crystal	space group	system	theory	avg. NN distance rNN [Å]	shortest center-to-vertex distance in the Hg coordination polyhedron [Å]	maximum first-shell bond length around mercury [Å]
cinnabar (HgS)	P3221	+1.5% uniaxial strain along [0001], other dimensions held	r2SCAN+D3(BJ)	2.386	2.386	2.386